| formula | space group | theory | result |
|---|---|---|---|
| Mg-Rh compound Mg2Rh | #164 | AM05 | cell volume (Z = 2) 97.50 Å³; volume per atom 16.25 Å³ |
| sodium gallate | #122 | DFT-HSE06 | conventional cell volume 209.1 Å³; number of atoms in the cell 16; volume per atom 13.07 Å³ |